First-principles data

At the DFT (r2SCAN) level, CaLa3Ga2 (space group Pmc21) shows an E above hull of 27 meV atom⁻¹, a cohesive energy per atom of 3.74 eV atom⁻¹, a density of states at the Fermi energy of 0.74 per eV per atom, a bare Sommerfeld coefficient of 10.50 mJ/(mol K²) and a ρ$_{calc}$ of 5.61 g/cc.
According to DFT (r2SCAN), Yb2Pt (space group Pnma) has an E above hull of 0.0 meV atom⁻¹, a cohesive energy per atom of 4.24 eV atom⁻¹, a density of states at the Fermi energy of 0.68 per eV per atom, a bare Sommerfeld coefficient of 4.83 mJ/(mol K²), a ρ$_{calc}$ of 12.29 g/cc and an energy of formation including the spin-orbit interaction of -1.001 eV atom⁻¹.